{"formula": "La4Rh2Sn", "sg": "Cc", "xc": "r2SCAN", "states at the Fermi level per eV per atom of its element (La 5d)": 0.75, "states at the Fermi level per eV per atom of its element (La 4f)": 0.068, "states at the Fermi level per eV per atom of its element (Rh 4d)": 0.20, "states at the Fermi level per eV per atom of its element (Sn 5s)": 0.018, "states at the Fermi level per eV per atom of its element (Sn 5p)": 0.35}
{"formula": "TaRhIrAl intermetallic", "sg": "No. 119", "xc": "r2SCAN", "states at the Fermi level per eV per atom of its element (Ta 5d)": 0.38, "states at the Fermi level per eV per atom of its element (Rh 4d)": 0.19, "states at the Fermi level per eV per atom of its element (Ir 5d)": 0.10, "states at the Fermi level per eV per atom of its element (Al 3p)": 0.086}
{"formula": "Y6MoSb2", "sg": "P-62m", "xc": "r²SCAN+rVV10", "states at the Fermi level per eV per atom of its element (Y 4d)": 0.58, "states at the Fermi level per eV per atom of its element (Mo 4d)": 0.27, "states at the Fermi level per eV per atom of its element (Sb 5s)": 0.011, "states at the Fermi level per eV per atom of its element (Sb 5p)": 0.083}
{"formula": "calcium nickel rhodium arsenide (CaNiRhAs2)", "sg": "No. 129", "xc": "r2SCAN", "states at the Fermi level per eV per atom of its element (Ca 3d)": 0.32, "states at the Fermi level per eV per atom of its element (Ni 3d)": 0.60, "states at the Fermi level per eV per atom of its element (Rh 4d)": 0.97, "states at the Fermi level per eV per atom of its element (As 4s)": 0.065, "states at the Fermi level per eV per atom of its element (As 4p)": 0.45}
{"formula": "ScRh4B4", "sg": "P42/nmc", "xc": "r2SCAN", "states at the Fermi level per eV per atom of its element (Sc 3d)": 0.83, "states at the Fermi level per eV per atom of its element (Rh 4d)": 0.53, "states at the Fermi level per eV per atom of its element (B 2p)": 0.25}
{"formula": "manganese palladium arsenide (MnPdAs)", "sg": "No. 11", "xc": "r2SCAN", "states at the Fermi level per eV per atom of its element (Mn 3d)": 0.49, "states at the Fermi level per eV per atom of its element (Pd 4d)": 0.34, "states at the Fermi level per eV per atom of its element (As 4s)": 0.046, "states at the Fermi level per eV per atom of its element (As 4p)": 0.39}
{"formula": "Sc3Pd5Ag intermetallic", "sg": "No. 193", "xc": "r2SCAN", "states at the Fermi level per eV per atom of its element (Sc 3d)": 0.65, "states at the Fermi level per eV per atom of its element (Pd 4d)": 0.15, "states at the Fermi level per eV per atom of its element (Ag 4d)": 0.080}
{"formula": "SrAg9Bi2 intermetallic", "sg": "No. 166", "xc": "r2SCAN", "states at the Fermi level per eV per atom of its element (Sr 4d)": 0.50, "states at the Fermi level per eV per atom of its element (Ag 4d)": 0.054, "states at the Fermi level per eV per atom of its element (Bi 6s)": 0.041, "states at the Fermi level per eV per atom of its element (Bi 6p)": 0.86}
{"formula": "CaLa3Si8", "sg": "P-4m2", "xc": "r2SCAN", "states at the Fermi level per eV per atom of its element (Ca 3d)": 0.29, "states at the Fermi level per eV per atom of its element (La 5d)": 0.48, "states at the Fermi level per eV per atom of its element (La 4f)": 0.14, "states at the Fermi level per eV per atom of its element (Si 3p)": 0.19}
{"formula": "ScMgPt2Ga4 intermetallic", "sg": "No. 38", "xc": "r2SCAN", "states at the Fermi level per eV per atom of its element (Sc 3d)": 0.73, "states at the Fermi level per eV per atom of its element (Pt 5d)": 0.17, "states at the Fermi level per eV per atom of its element (Ga 4s)": 0.040, "states at the Fermi level per eV per atom of its element (Ga 4p)": 0.30}
{"formula": "cesium radium zinc fluoride (Cs2RaZn3F12)", "sg": "No. 166", "xc": "r2SCAN", "states at the Fermi level per eV per atom of its element (Ra 6d)": 0.008, "states at the Fermi level per eV per atom of its element (Zn 3d)": 0.38, "states at the Fermi level per eV per atom of its element (F 2p)": 0.23}
{"formula": "BaSr2In6", "sg": "P6/mmm", "xc": "r2SCAN", "states at the Fermi level per eV per atom of its element (Ba 5d)": 0.62, "states at the Fermi level per eV per atom of its element (Sr 4d)": 0.58, "states at the Fermi level per eV per atom of its element (In 5s)": 0.006, "states at the Fermi level per eV per atom of its element (In 5p)": 0.52}
{"formula": "Ba2CuAu6Sn intermetallic", "sg": "No. 12", "xc": "r2SCAN", "states at the Fermi level per eV per atom of its element (Ba 5d)": 0.44, "states at the Fermi level per eV per atom of its element (Cu 3d)": 0.12, "states at the Fermi level per eV per atom of its element (Au 5d)": 0.065, "states at the Fermi level per eV per atom of its element (Sn 5s)": 0.066, "states at the Fermi level per eV per atom of its element (Sn 5p)": 0.46}
{"formula": "YCoZn intermetallic", "sg": "No. 38", "xc": "r2SCAN", "states at the Fermi level per eV per atom of its element (Y 4d)": 0.71, "states at the Fermi level per eV per atom of its element (Co 3d)": 0.71, "states at the Fermi level per eV per atom of its element (Zn 3d)": 0.013}
{"formula": "Ca4AuSn3 intermetallic", "sg": "No. 25", "xc": "r2SCAN", "states at the Fermi level per eV per atom of its element (Ca 3d)": 0.46, "states at the Fermi level per eV per atom of its element (Au 5d)": 0.098, "states at the Fermi level per eV per atom of its element (Sn 5s)": 0.032, "states at the Fermi level per eV per atom of its element (Sn 5p)": 0.54}
{"formula": "cesium zinc americium telluride (CsZnAmTe3)", "sg": "No. 63", "xc": "r²SCAN+rVV10", "states at the Fermi level per eV per atom of its element (Zn 3d)": 0.006, "states at the Fermi level per eV per atom of its element (Am 6d)": 0.071, "states at the Fermi level per eV per atom of its element (Am 5f)": 1.51, "states at the Fermi level per eV per atom of its element (Te 5s)": 0.003, "states at the Fermi level per eV per atom of its element (Te 5p)": 0.27}
{"formula": "yttrium platinum silicide (Y3PtSi3)", "sg": "No. 44", "xc": "r2SCAN", "states at the Fermi level per eV per atom of its element (Y 4d)": 0.92, "states at the Fermi level per eV per atom of its element (Pt 5d)": 0.26, "states at the Fermi level per eV per atom of its element (Si 3p)": 0.26}
{"formula": "Y8GaSe4S3", "sg": "R-3m", "xc": "r2SCAN", "states at the Fermi level per eV per atom of its element (Y 4d)": 0.41, "states at the Fermi level per eV per atom of its element (Ga 4s)": 0.002, "states at the Fermi level per eV per atom of its element (Ga 4p)": 0.14, "states at the Fermi level per eV per atom of its element (Se 4p)": 0.058, "states at the Fermi level per eV per atom of its element (S 3p)": 0.037}
{"formula": "strontium hafnium sulfide (SrHf2S4)", "sg": "No. 63", "xc": "r2SCAN", "states at the Fermi level per eV per atom of its element (Sr 4d)": 0.046, "states at the Fermi level per eV per atom of its element (Hf 5d)": 0.76, "states at the Fermi level per eV per atom of its element (S 3p)": 0.061}
{"formula": "calcium phosphide (CaP15)", "sg": "No. 2", "xc": "r²SCAN+rVV10", "states at the Fermi level per eV per atom of its element (Ca 3d)": 0.28, "states at the Fermi level per eV per atom of its element (P 3p)": 0.21}
{"formula": "Y2HfIr4Ga3", "sg": "P-4m2", "xc": "r2SCAN", "states at the Fermi level per eV per atom of its element (Y 4d)": 0.48, "states at the Fermi level per eV per atom of its element (Hf 5d)": 0.52, "states at the Fermi level per eV per atom of its element (Ir 5d)": 0.30, "states at the Fermi level per eV per atom of its element (Ga 4s)": 0.051, "states at the Fermi level per eV per atom of its element (Ga 4p)": 0.32}
{"formula": "Mg14HfZn intermetallic", "sg": "No. 187", "xc": "r2SCAN", "states at the Fermi level per eV per atom of its element (Hf 5d)": 1.96, "states at the Fermi level per eV per atom of its element (Zn 3d)": 0.003}
{"formula": "GeN3Y4", "sg": "No. 194", "xc": "r2SCAN", "states at the Fermi level per eV per atom of its element (Y 4d)": 0.20, "states at the Fermi level per eV per atom of its element (Ge 4s)": 0.011, "states at the Fermi level per eV per atom of its element (Ge 4p)": 0.22, "states at the Fermi level per eV per atom of its element (N 2p)": 0.013}
{"formula": "Sc8NiZn2 intermetallic", "sg": "No. 12", "xc": "r2SCAN", "states at the Fermi level per eV per atom of its element (Sc 3d)": 0.69, "states at the Fermi level per eV per atom of its element (Ni 3d)": 0.37, "states at the Fermi level per eV per atom of its element (Zn 3d)": 0.016}
{"formula": "barium iridium germanide (BaIr2Ge2)", "sg": "No. 139", "xc": "r2SCAN", "states at the Fermi level per eV per atom of its element (Ba 5d)": 0.13, "states at the Fermi level per eV per atom of its element (Ir 5d)": 0.20, "states at the Fermi level per eV per atom of its element (Ge 4s)": 0.040, "states at the Fermi level per eV per atom of its element (Ge 4p)": 0.16}
{"formula": "Sr2Mg4Ga3Al intermetallic", "sg": "No. 115", "xc": "r2SCAN", "states at the Fermi level per eV per atom of its element (Sr 4d)": 0.53, "states at the Fermi level per eV per atom of its element (Ga 4s)": 0.038, "states at the Fermi level per eV per atom of its element (Ga 4p)": 0.87, "states at the Fermi level per eV per atom of its element (Al 3p)": 0.55}
{"formula": "NbNiRuIr", "sg": "Pmmm", "xc": "r2SCAN", "states at the Fermi level per eV per atom of its element (Nb 4d)": 0.22, "states at the Fermi level per eV per atom of its element (Ni 3d)": 0.49, "states at the Fermi level per eV per atom of its element (Ru 4d)": 0.79, "states at the Fermi level per eV per atom of its element (Ir 5d)": 0.60}
{"formula": "Hf3Ni3PdAs4", "sg": "Pm", "xc": "r2SCAN", "states at the Fermi level per eV per atom of its element (Hf 5d)": 0.13, "states at the Fermi level per eV per atom of its element (Ni 3d)": 0.11, "states at the Fermi level per eV per atom of its element (Pd 4d)": 0.055, "states at the Fermi level per eV per atom of its element (As 4s)": 0.004, "states at the Fermi level per eV per atom of its element (As 4p)": 0.050}
{"formula": "La2MgAg3Ga4 intermetallic", "sg": "No. 115", "xc": "r2SCAN", "states at the Fermi level per eV per atom of its element (La 5d)": 0.89, "states at the Fermi level per eV per atom of its element (La 4f)": 0.094, "states at the Fermi level per eV per atom of its element (Ag 4d)": 0.085, "states at the Fermi level per eV per atom of its element (Ga 4s)": 0.039, "states at the Fermi level per eV per atom of its element (Ga 4p)": 0.55}
{"formula": "TiCu6Al6 intermetallic", "sg": "No. 71", "xc": "r2SCAN", "states at the Fermi level per eV per atom of its element (Ti 3d)": 0.98, "states at the Fermi level per eV per atom of its element (Cu 3d)": 0.064, "states at the Fermi level per eV per atom of its element (Al 3p)": 0.20}
{"formula": "yttrium iron phosphide (YFe5P3)", "sg": "No. 62", "xc": "r2SCAN", "states at the Fermi level per eV per atom of its element (Y 4d)": 0.29, "states at the Fermi level per eV per atom of its element (Fe 3d)": 0.63, "states at the Fermi level per eV per atom of its element (P 3p)": 0.15}
{"formula": "TiTa4Ir5 intermetallic", "sg": "No. 123", "xc": "r2SCAN", "states at the Fermi level per eV per atom of its element (Ti 3d)": 0.91, "states at the Fermi level per eV per atom of its element (Ta 5d)": 0.84, "states at the Fermi level per eV per atom of its element (Ir 5d)": 0.34}